{"compound": "CsErCdSe3", "space_group": "Cmcm", "method": "r²SCAN+rVV10", "mean electron mass [m_e]": 0.53}
{"compound": "In3AlS6", "space_group": "R3", "method": "MS-PBEl", "mean electron mass [m_e]": 0.12}
{"compound": "C18H26", "space_group": "P-1, No. 2", "method": "r²SCAN+rVV10", "mean electron mass [m_e]": 2.00}
{"compound": "YLuO2H2", "space_group": "P-4m2", "method": "MS1", "mean electron mass [m_e]": 0.76}